TaBe₁₂ [I4/mmm]
functional: DFT-r2SCAN
volume-normalised absorption cross-section of a small spherical particle in water over 400–700 nm: 15 μm²/μm³
volume-normalised absorption cross-section of a small spherical particle in water over 700–1350 nm: 5.8 μm²/μm³

AgZnAl2 [R3m]
functional: DFT-r2SCAN
ε2^inter(0.5 eV): 140
ε2^inter(0.75 eV): 126
ε2^inter(1 eV): 97
ε2^inter(1.25 eV): 80
ε2^inter(1.5 eV): 54
ε2^inter(2 eV): 27

LiRhSSe [R3m]
functional: DFT-PBEsol
lowest ω_opt(Γ) (< 0 if imaginary): 146.9 cm-1

cristobalite-type germanium dioxide (001) surface [P4₁2₁2], 7.2 Å thick film
functional: r2SCAN+D3(BJ)
remark: doubtful: it includes the strain energy of another functional's geometry
E_surf: 1.78 J m-2

LiNbO₂ (lithium niobite) [R3m]
functional: DFT-r2SCAN
vibrational Helmholtz energy A_vib at 50 K: 72 meV/atom
vibrational Helmholtz energy A_vib at 100 K: 72 meV/atom
vibrational Helmholtz energy A_vib at 200 K: 67 meV/atom
vibrational Helmholtz energy A_vib at 298 K: 55 meV/atom
vibrational Helmholtz energy A_vib at 600 K: -16 meV/atom
vibrational Helmholtz energy A_vib at 1000 K: -165 meV/atom

TiAuSi [Pnma]
functional: DFT-r2SCAN
Re εr at 633 nm wavelength: 4.5
optical dielectric constant (imaginary part, 633 nm): 21

Au4InGaBi2 [P2/m]
functional: DFT-r2SCAN
EFG tensor eigenvalue Vzz for In: 12.9 ×10²¹ V/m²
EFG asymmetry parameter η at the In site: 0.19
abs(CQ) for In: 242 MHz
max. NQR freq. (In): 40.2 MHz
EFG tensor eigenvalue Vzz for Ga: 7.12 ×10²¹ V/m²
EFG asymmetry parameter η at the Ga site: 0.09

(SiO₂)₀.₇₈(B₂O₃)₀.₁₅₉(La₂O₃)₀.₀₆₁ glass
functional: r2SCAN+rVV10
remark: a learned potential made the glass
mass per unit volume: 2.633 g/cm3
modulus of elasticity: 48.816 GPa
mean cationic coordination number ⟨CN⟩: 3.962
mean bond length ⟨d⟩: 1.710 Å
formation energy per atom: -2.935 eV atom⁻¹

MgCN₂(011̄2) [R3̄m]/GaN(101̄0) [P6₃mc] interface
functional: r2SCAN+rVV10
ideal work of separation: 1.58 J m-2
shortest interatomic distance across the interface: 2.09 Å
interfacial dipole energy: -0.983 eV

Ca₂SbAs₂ [P4/mbm]
functional: r2SCAN+rVV10
EFG tensor eigenvalue Vzz for Ca: 2.35 ×10²¹ V/m²
EFG asymmetry parameter η at the Ca site: 0.56
abs(CQ) for Ca: 2.32 MHz
max. NQR freq. (Ca): 0.480 MHz
EFG tensor eigenvalue Vzz for Sb: -28.0 ×10²¹ V/m²
EFG asymmetry parameter η at the Sb site: 0.00

La4RuAl [C2/c]
functional: DFT-r2SCAN
EFG tensor eigenvalue Vzz for Ru: 9.85 ×10²¹ V/m²
EFG asymmetry parameter η at the Ru site: 0.74
abs(CQ) for Ru: 110 MHz
max. NQR freq. (Ru): 30.2 MHz
EFG tensor eigenvalue Vzz for Al: -1.53 ×10²¹ V/m²
EFG asymmetry parameter η at the Al site: 0.66

Ca₂TiMoO₆ [P1̄]
functional: r2SCAN+U
average phonon frequency of the Ca atoms: 205 cm-1
average phonon frequency of the Ti atoms: 300 cm-1
average phonon frequency of the Mo atoms: 253 cm-1
average phonon frequency of the O atoms: 411 cm-1

calcite-type iron borate [R3̄c]
functional: r2SCAN+U
mean Fe spin moment together with the spin it induces in its surroundings: 5 Bohr magnetons

Mo₂AlB₂ [I4̄m2]
functional: DFT-r2SCAN
bulk modulus B0: 256 GPa

MgHgO₂ [R3̄m]
functional: Boltzmann equation in r2SCAN
Wigner coherence term as a fraction of the total lattice thermal conductivity at 300 K (r2SCAN, Boltzmann transport): 0.98 %
highest-to-lowest directional ratio of lattice thermal conductivity κl at 300 K obtained by solving the BTE with r2SCAN force constants: 1.60
minimum over directions of the r2SCAN lattice thermal conductivity (LTC) at 300 K: 18.1 W m⁻¹ K⁻¹
average relative linewidth ⟨Γ/ω⟩ at 300 K from the r2SCAN phonon Boltzmann equation: 2.02 %
orientation-averaged phonon thermal conductivity at 300 K from r²SCAN Boltzmann transport calculations: 21.69 W m⁻¹ K⁻¹

IrSiS [P21/c]
functional: DFT-r2SCAN
n-type DOS effective mass: 2.4 m_0
effective density of states at the conduction band edge at 300 K: 9.4e+19 cm^-3
energy offset of the second conduction band from the first: 0.12 eV
hole effective mass: 0.42 m_0
density-of-states mass md* for holes: 1.1 m_0
300 K effective density of valence-band states NV: 2.8e+19 cm^-3